Task: estimate the r²SCAN result for the (0001) surface of SnTaS2 (space group P63/mmc) (ending in S over Ta).
Answer: work function 5.9 eV

Q: What does r²SCAN give for a (0001) slab of Co6ScGe6 (space group P-62m, No. 189) (a half layer of Ge termination above Ge)?
A: The work function is 5.0 eV.

Q: What does r²SCAN give for a (13-1) slab of SnLiTe2 (space group C2/c, No. 15)?
A: The work function is 5.0 eV.

Task: estimate the HSE06 result for a (110) slab of TiZrMg2 (thickness ≈ 8 Å, Li substituted for the outermost Mg) (remark: doubtful: the cells may be in different spin or electronic states, so their differences needn't come from the stated change).
Answer: work function 3.1 eV

Q: What does r²SCAN give for a (321) slab of Zn4Pt2Th (space group I4/mmm, No. 139)?
A: The work function is 3.7 eV.

Q: What does HSE06 give for the (010) surface of WMoIrAg (space group Pmm2) (20.2 Å film)?
A: The work function is 4.9 eV.

Task: estimate the r²SCAN+rVV10 result for a (210) slab of BiPb3Pt (space group P4_2/mnm, No. 136) (Bi termination above a half layer of Pb, Pt and Pb).
Answer: work function 4.0 eV

Q: What does r²SCAN give for a (110) slab of Tl3Ho (space group Pm-3m, No. 221) (HoTl termination above 2 Tl)?
A: The work function is 3.5 eV.

Task: estimate the r²SCAN result for a (001) slab of Pt4Mg2As (space group P4/mmm, No. 123).
Answer: work function 5.0 eV

Task: estimate the r²SCAN result for a (001) slab of PdSr2 (space group Pnma, No. 62) (Sr termination above Pd, Sr and Sr).
Answer: work function 2.5 eV

Task: estimate the r²SCAN result for a (10-10) slab of CoSc6Sb2 (space group P-62m, No. 189) (Sc termination above Sb).
Answer: work function 3.3 eV

Task: estimate the r²SCAN result for a (100) slab of MoWTa (thickness ≈ 13 Å, Nb substituted for the outermost Mo).
Answer: work function 4.1 eV